Calculated properties

crystal & symmetry & theory & remark & total magnetic moment [μB/formula unit] \\
\hline
Nb$_{3}$Co$_{2}$Ga$_{3}$ & P$\bar{6}$2m & r²SCAN & another spin order may be lower & 2.18 \\
V3Co9Si4 & Pm-3m & GGA-PBEsol & - & 10.90 \\
κ-Co3AlC & Pm-3m & r²SCAN & - & 2.87 \\
Na2CrSnI6 & R3 & HSE & another spin order may be lower & 4.0 \\
TlCuCd$_{2}$Sb$_{2}$Se$_{4}$S$_{2}$ & I$\bar{4}$ & r²SCAN & - & 0.00 \\
FePtPdNi & P2/m & LDA & another spin order may be lower & 4.36 \\
Mn7CoCr4O16 & C222 & PBE+U & another spin order may be lower & 1.99 \\
Co$_{3}$Be$_{2}$Si & Immm & r²SCAN & - & 0.00 \\
Tb$_{2}$PbC & P6$_{3}$/mmc & GGA-PBEsol & 4f moments left out & 0.00 \\
Tl$_{3}$Y$_{2}$PuS$_{6}$ & C2/m & r2SCAN+rVV10 & - & 0.00 \\
thortveitite-type manganese pyroarsenate & - & LDA & not the ground state & 10.00 \\
PtTa$_{16}$Mo$_{7}$O$_{48}$ & Cm & r2SCAN+U & the magnetic order is undecided & 8.00 \\
BaFe4P12 & Im-3 & r²SCAN & - & 1.29 \\
Er$_{2}$Mg$_{2}$Rh & I4/mmm & r²SCAN & 4f moments left out & 0.00 \\
TiVS$_{2}$Se$_{2}$ & P$\bar{3}$m1 & revTPSS & another spin order may be lower & 0.86 \\
HfRh$_{6}$SiP$_{3}$ & P$\bar{6}$ & r²SCAN & - & 0.00 \\
Zr$_{2}$InSn$_{3}$ & C2 & r²SCAN & - & 0.00 \\
Hf$_{2}$TiC$_{2}$Cl$_{2}$ & R$\bar{3}$m & r2SCAN+rVV10 & - & 0.00 \\
beta-DyAl3 & R-3m & r²SCAN & 4f moments left out & 0.00 \\
Cs3La2Bi3 & Pmmn & r2SCAN+rVV10 & - & 0.00 \\
SnNbSe$_{4}$ & P2/m & optB86b-vdW & - & 0.00 \\
Cs$_{4}$CrAgAs$_{3}$ & Pm & r2SCAN+rVV10 & - & 0.00 \\
CaGe$_{2}$(BO$_{3}$)$_{2}$ & R$\bar{3}$ & HSE & - & 0.00 \\
Ti$_{6}$Ge$_{5}$ & Ibam & r2SCAN+rVV10 & - & 0.00 \\
La$_{2}$SnI$_{2}$ & R$\bar{3}$m & r2SCAN+rVV10 & - & 0.00 \\
VMo$_{3}$S$_{7}$Se & P3m1 & rVV10 & another spin order may be lower & 0.86 \\
MnPt & P4/mmm & optB86b-vdW & in its own antiferromagnetic order & 0.00 \\
LaNdZr$_{2}$O$_{7}$ & Imma & r²SCAN & 4f moments left out & 0.00 \\
Be15CdGe16P32 & P-4 & HSE & - & 0.00 \\
Fe$_{4}$Co$_{3}$Mn & Pmmm & r2SCAN+SOC & another spin order may be lower & 18.96 \\
CuFeOTe & P3m1 & GGA-PBE & not the ground state & 4.04 \\
Sc$_{2}$V$_{9}$O$_{12}$ & P$\bar{3}$m1 & r2SCAN+U & - & 0.00 \\